formula  space group  method  remark  result
Pd5Sb  Cmmm  r2SCAN  -  unit cell volume 188.8 Å³; number of atoms in the cell 12
PtPd2ZrSc2  Immm, no. 71  r2SCAN  -  unit cell volume (12 atoms) 224.8 Å³; volume per atom 18.73 Å³
Ni5PtAl2  I4/mmm  r2SCAN  -  unit cell volume (Z = 2) 187.4 Å³
Li3Na3H4At2  C222, no. 21  r2SCAN+D3(BJ)  -  unit cell volume 410.5 Å³; number of formula units Z 2; volume per atom 17.10 Å³
ZnBaSi  P63/mmc, no. 194  r2SCAN  -  unit cell volume (6 atoms) 161.2 Å³; volume per atom 26.87 Å³
Fe3Cl7  P1, no. 1  r2SCAN+U+rVV10  -  unit cell volume (Z = 2) 445.6 Å³
Ni2NbAs3  P63/mmc, no. 194  r2SCAN+rVV10  -  unit cell volume 181.2 Å³; number of formula units Z 2
C15 Cr2Nb  -  HISS  -  unit cell volume 320.7 Å³; number of formula units Z 8
VCs2Cl5Br  I4mm, no. 107  r2SCAN  -  unit cell volume 557.1 Å³; number of atoms in the cell 18
AgNa5S3  C2/c, no. 15  r2SCAN  -  unit cell volume 797.4 Å³; number of atoms in the cell 36
L12 NiFe3  -  PBE  doubtful  unit cell volume (4 atoms) 46.80 Å³
PSF3  Pmn21, no. 31  rev-vdW-DF2  -  unit cell volume (10 atoms) 190.6 Å³
PdCoTi2La  I4mm, no. 107  MS-B86bl  -  unit cell volume (10 atoms) 191.1 Å³; volume per atom 19.11 Å³
Rh7Ru  Fm-3m, no. 225  r2SCAN  -  unit cell volume (32 atoms) 438.1 Å³
GeC2Sn3Si2  P1, no. 1  r2SCAN  -  unit cell volume 155.2 Å³; number of formula units Z 1
Pb2Ag2YLa  P3m1, no. 156  r2SCAN  -  unit cell volume 157.4 Å³; number of atoms in the cell 6
GaMg2Zr  I4/mmm, no. 139  r2SCAN  -  unit cell volume 164.0 Å³; number of formula units Z 2; volume per atom 20.51 Å³
Sn2Si3Ge5  C2  PBEsol  -  unit cell volume 475.6 Å³; number of formula units Z 2
InAl2As2P  P3m1  LDA  -  unit cell volume (6 atoms) 138.5 Å³
W2Ge  P-31m, no. 162  PBEsol  -  unit cell volume (9 atoms) 164.2 Å³
AgCs3H4  Imm2, no. 44  PET-OMat-S (machine-learned potential)  -  unit cell volume 425.1 Å³; number of atoms in the cell 16
bcc Au  -  PBEsol  -  unit cell volume 34.72 Å³; number of atoms in the cell 2
CuPo  F-43m, no. 216  PET-MAD-S 1.6 (machine-learned potential)  -  unit cell volume (Z = 4) 219.5 Å³
Zr3ICl2  C2/m, no. 12  optB86b-vdW  -  unit cell volume (24 atoms) 603.1 Å³; volume per atom 25.13 Å³
Au2BaSiS4  C2221, no. 20  HSEsol  -  unit cell volume (Z = 4) 752.6 Å³
ZrHf2CaBa2O9  Amm2, no. 38  PBEsol  -  unit cell volume (Z = 2) 425.1 Å³
PtRuTa2  I4/mmm, no. 139  AM05  -  unit cell volume (8 atoms) 124.6 Å³
Zn3Ni8La3  Immm, no. 71  r2SCAN  -  unit cell volume 465.6 Å³; number of atoms in the cell 28
ZnSr2BN3  P4/mmm, no. 123  MACE-MPA-0 (machine-learned potential)  -  unit cell volume (Z = 1) 110.6 Å³
Hg2SeTe  P-4m2  PET-MAD-S 1.6+D3(BJ) (machine-learned potential)  -  unit cell volume 256.0 Å³; number of formula units Z 2
HT-CoLiO2  -  MACE-MPA-0+D3(BJ) (machine-learned potential)  -  unit cell volume (hexagonal axes) 99.19 Å³; number of atoms in the cell 12
Hg3Se2Te  Imm2  HSE06  -  unit cell volume 377.3 Å³; number of atoms in the cell 12